Computed values

Formula & Symmetry & Case & Functional & Remark & Defect formation energy at mid-gap [eV] \\
\hline
Ag$_4$CdS$_7$Si$_2$ & Cc, monoclinic & substitutional N on the S site, 4a site (0.24, 0.18, 0.85), most favorable growth conditions for the defect & r2SCAN with HSE06 band edges & further charges may be stable & 1.42 \\
AgGaSe$_4$Si & I$\bar{4}$, tetragonal & missing Ag atom, at the chemical potential limit most favorable to the defect & r2SCAN+rVV10 with HSE06 band edges & - & -0.23 \\
ordered In$_{0.875}$Al$_{0.125}$P & F$\bar{4}$3m, cubic & P self-interstitial, at the chemical potential limit most favorable to the defect & r2SCAN+rVV10 with HSE06 band edges & - & 2.53 \\
B1 lead(II) selenide & - & H at an interstitial site, at the chemical potential limit most favorable to the defect & r2SCAN+rVV10 with HSE06 band edges & further charges may be stable & 1.71 \\
HgMgS$_4$Zn$_2$ & I$\bar{4}$2m, tetragonal & substitutional F on the S site, at the chemical potential limit most favorable to the defect & r2SCAN with HSE06 band edges & - & 1.65 \\
Ba$_2$Sn & Pnma, orthorhombic & substitutional In on the Sn site, at the chemical potential limit most favorable to the defect & r2SCAN with HSE06 band edges & - & 0.21 \\
GeIn$_2$S$_4$ & Pnma, orthorhombic & substitutional N on the S site, 4c site (0.09, 0.25, 0.45), most favorable growth conditions for this defect & r2SCAN with HSE06 band edges & - & 2.30 \\
MgZn7Se8 & F-43m & Zn vacancy, site 4b at 0.5 0.5 0.5, in the growth that favours it most & r2SCAN with HSE06 band edges & - & 1.20 \\
HgMg$_2$Se$_3$ & Cc, monoclinic & Mg self-interstitial, at the chemical potential limit most favorable to the defect & r2SCAN+rVV10 with HSE06 band edges & further charges may be stable & 1.09 \\
Sr2Bi2O2S3 & C2/m & interstitial H, in the growth that favours it most & r2SCAN with HSE06 band edges & - & 0.85 \\
IrSbTe & P213 & Sb vacancy, in the growth that favours it most & r2SCAN with HSE06 band edges & further charges may be stable & 3.29 \\
Al$_2$CaO$_6$Si & Cc, monoclinic & Al antisite on the Ca site, at the chemical potential limit most favorable to the defect & r2SCAN with HSE06 band edges & - & 1.47 \\